DFT results

r2SCAN+rVV10 predicts that CsPuSiS4 (space group P-1) has an effective density of valence states at 300 K of 1.2e+21 per cm³, a distance to the next valence band of its spin of 0.00 eV and a distance to the valence top of the other spin of 1.13 eV.
r2SCAN+rVV10 predicts that C24H32N10NiO10 (space group P-1, no. 2) has an effective density of valence states at 300 K of 3.8e+20 per cm³, a distance to the next valence band of its spin of 0.02 eV and a distance to the valence top of the other spin of 0.07 eV.
r2SCAN predicts that RhCo2Rb2S4 (space group Fmmm, no. 69) has an effective density of valence states at 300 K of 2e+20 per cm³, a distance to the next valence band of its spin of 0.01 eV and a distance to the valence top of the other spin of 0.09 eV.
r2SCAN+U gives CrCoY2O6 (space group P21/c, no. 14) an effective density of valence states at 300 K of 2.6e+20 per cm³, a distance to the next valence band of its spin of 0.00 eV and a distance to the valence top of the other spin of 0.80 eV.
r2SCAN gives NaCeS2 (space group R-3m) an effective density of valence states at 300 K of 2.6e+21 per cm³, a distance to the next valence band of its spin of 2.07 eV and a distance to the valence top of the other spin of 2.05 eV.
r2SCAN+U predicts that TiCrCsF6 (space group C2, no. 5) has an effective density of valence states at 300 K of 8.1e+20 per cm³ and a distance to the next valence band of its spin of 0.00 eV.
r2SCAN+rVV10 gives C15H15Hf (space group P63/m) an effective density of valence states at 300 K of 1.5e+21 per cm³, a distance to the next valence band of its spin of 0.00 eV and a distance to the valence top of the other spin of 0.92 eV.
r2SCAN+rVV10 predicts that C16H34Cu2N8O2PtS4 (space group P-1, no. 2) has an effective density of valence states at 300 K of 4.2e+20 per cm³, a distance to the next valence band of its spin of 0.19 eV and a distance to the valence top of the other spin of 0.39 eV.
r2SCAN+U gives Cr2Ni3O8 (space group C2221, no. 20) an effective density of valence states at 300 K of 1.7e+20 per cm³, a distance to the next valence band of its spin of 0.10 eV and a distance to the valence top of the other spin of 1.26 eV.
r2SCAN gives Ga-1212 GaCu2EuSr2O7 an effective density of valence states at 300 K of 8.9e+19 per cm³, a distance to the next valence band of its spin of 0.00 eV and a distance to the valence top of the other spin of 0.01 eV.
r2SCAN gives YAl2CmO6 (space group Imm2, no. 44) an effective density of valence states at 300 K of 2.5e+19 per cm³, a distance to the next valence band of its spin of 0.15 eV and a distance to the valence top of the other spin of 1.01 eV.
r2SCAN predicts that RhBa3O5 (space group P4/mbm, no. 127) has an effective density of valence states at 300 K of 2.5e+20 per cm³, a distance to the next valence band of its spin of 0.00 eV and a distance to the valence top of the other spin of 0.17 eV.
r2SCAN+rVV10 gives NaCu2TeCl8 (space group P-1) an effective density of valence states at 300 K of 5.1e+19 per cm³, a distance to the next valence band of its spin of 0.28 eV and a distance to the valence top of the other spin of 0.37 eV.
r2SCAN+rVV10 predicts that Cs2NaCmBr6 (space group Fm-3m) has an effective density of valence states at 300 K of 2.1e+20 per cm³, a distance to the next valence band of its spin of 0.00 eV and a distance to the valence top of the other spin of 0.18 eV.
r2SCAN+rVV10 gives NpU2Cs3S9 (space group P-3m1, no. 164) an effective density of valence states at 300 K of 1.5e+19 per cm³, a distance to the next valence band of its spin of 0.05 eV and a distance to the valence top of the other spin of 0.06 eV.
r2SCAN+rVV10 predicts that AgCs2Cl2F2 (space group Cmce, no. 64) has an effective density of valence states at 300 K of 5.6e+20 per cm³, a distance to the next valence band of its spin of 0.00 eV and a distance to the valence top of the other spin of 0.91 eV.
r2SCAN+U+rVV10 predicts that CoC4O4·6H2O (space group P21/c, no. 14) has an effective density of valence states at 300 K of 9.6e+20 per cm³, a distance to the next valence band of its spin of 0.00 eV and a distance to the valence top of the other spin of 0.08 eV.
r2SCAN+U+rVV10 gives C4H12CoO9 (space group Cc, no. 9) an effective density of valence states at 300 K of 7.9e+20 per cm³, a distance to the next valence band of its spin of 0.00 eV and a distance to the valence top of the other spin of 0.27 eV.
r2SCAN+U gives CoNa4TeO6 (space group P2/c, no. 13) an effective density of valence states at 300 K of 1.2e+21 per cm³, a distance to the next valence band of its spin of 0.00 eV and a distance to the valence top of the other spin of 0.04 eV.
r2SCAN gives Np3RbO9 (space group Pm, no. 6) an effective density of valence states at 300 K of 1.8e+20 per cm³, a distance to the next valence band of its spin of 0.70 eV and a distance to the valence top of the other spin of 1.30 eV.
r2SCAN gives RhSrTeO6 (space group P-31c, no. 163) an effective density of valence states at 300 K of 1.5e+20 per cm³, a distance to the next valence band of its spin of 0.00 eV and a distance to the valence top of the other spin of 0.23 eV.